DFT results

sodium lithium vanadium oxide (NaLiV₂O₄) (P-3m1, No. 164) by PBE => unit cell volume 72.04 Å³, number of formula units Z 1, volume per atom 9.005 Å³